Calculated properties

Task: estimate the DFT (r2SCAN) result for Na₂PdAuIn₄ [Amm2, orthorhombic].
Answer: D(E_F) with spin-orbit interaction 0.36 per eV per atom

Q: What does DFT (r2SCAN) give for GaAlBi [P21/m]?
A: The D(E_F) with spin-orbit interaction is 0.40 per eV per atom.

Q: What does r²SCAN+rVV10 give for LiTl₂CuSe₄ [I-4, tetragonal]?
A: The D(E_F) with spin-orbit interaction is 0.00 per eV per atom.

Q: What does DFT (r2SCAN) give for Sr₃Al₂Sn₃ [Cmcm, orthorhombic]?
A: The D(E_F) with spin-orbit interaction is 0.19 per eV per atom.

Task: estimate the DFT (r2SCAN) result for YMgPt₂Si₂ [P-3m1, trigonal].
Answer: D(E_F) with spin-orbit interaction 0.36 per eV per atom and cohesive energy including spin-orbit coupling 5.24 eV per atom

Q: What does DFT (r2SCAN) give for MnFe₄IrSi₂ [P-4m2, tetragonal]?
A: The D(E_F) with spin-orbit interaction is 0.47 per eV per atom and the cohesive energy including spin-orbit coupling is 4.94 eV per atom.

Q: What does DFT (r2SCAN) give for Pt₃B₂ [R-3c, rhombohedral]?
A: The D(E_F) with spin-orbit interaction is 0.13 per eV per atom and the cohesive energy including spin-orbit coupling is 5.78 eV per atom.

Q: What does DFT (r2SCAN) give for Ni2Rh3Pt4 [C2/m]?
A: The D(E_F) with spin-orbit interaction is 1.14 per eV per atom and the cohesive energy including spin-orbit coupling is 5.11 eV per atom.

Q: What does DFT (r2SCAN) give for La₂IrCu₂ [C2/m, monoclinic]?
A: The D(E_F) with spin-orbit interaction is 0.68 per eV per atom and the cohesive energy including spin-orbit coupling is 4.76 eV per atom.

Task: estimate the DFT (r2SCAN) result for Sc₄TaN₅ [Immm, orthorhombic].
Answer: D(E_F) with spin-orbit interaction 0.17 per eV per atom and cohesive energy including spin-orbit coupling 6.77 eV per atom

Task: estimate the DFT (r2SCAN) result for HfMo₂Al₂ [P4/mbm, tetragonal].
Answer: D(E_F) with spin-orbit interaction 0.31 per eV per atom

Task: estimate the DFT (r2SCAN) result for PdPt₈In₂ [Immm, orthorhombic].
Answer: D(E_F) with spin-orbit interaction 0.84 per eV per atom

Task: estimate the DFT (r2SCAN) result for Hf5In2 [C2/m].
Answer: D(E_F) with spin-orbit interaction 0.85 per eV per atom

Task: estimate the DFT (r2SCAN) result for Pd₄Pt₅Cu₂ [C2/m, monoclinic].
Answer: D(E_F) with spin-orbit interaction 1.14 per eV per atom

Q: What does DFT (r2SCAN) give for Sc2Tl [P63/mmc]?
A: The D(E_F) with spin-orbit interaction is 0.42 per eV per atom.

Task: estimate the DFT (r2SCAN) result for SrCaAu2Al2 [P-3m1].
Answer: D(E_F) with spin-orbit interaction 0.57 per eV per atom

Task: estimate the r²SCAN+rVV10 result for BaAgZnSb₂ [I-4m2, tetragonal].
Answer: D(E_F) with spin-orbit interaction 0.33 per eV per atom

Q: What does r²SCAN+rVV10 give for EuYbHg₂Bi₄ [I4mm, tetragonal]?
A: The D(E_F) with spin-orbit interaction is 0.59 per eV per atom.

Task: estimate the DFT (r2SCAN) result for Cu2AgAu2 [P4/mbm].
Answer: D(E_F) with spin-orbit interaction 0.29 per eV per atom

Q: What does DFT (r2SCAN) give for Mg₄AuGa [P4/mmm, tetragonal]?
A: The D(E_F) with spin-orbit interaction is 0.48 per eV per atom.

Task: estimate the DFT (r2SCAN) result for Y₄Pd₁₅Sn [P4/mmm, tetragonal].
Answer: D(E_F) with spin-orbit interaction 0.27 per eV per atom

Task: estimate the DFT (r2SCAN) result for LaAuZn₂Si [Imm2, orthorhombic].
Answer: D(E_F) with spin-orbit interaction 0.34 per eV per atom

Task: estimate the DFT (r2SCAN) result for Mn₂Cu₅Au₅ [C2/m, monoclinic].
Answer: D(E_F) with spin-orbit interaction 0.32 per eV per atom

Task: estimate the DFT (r2SCAN) result for RhPd₂Pt₅ [Fmmm, orthorhombic].
Answer: D(E_F) with spin-orbit interaction 1.29 per eV per atom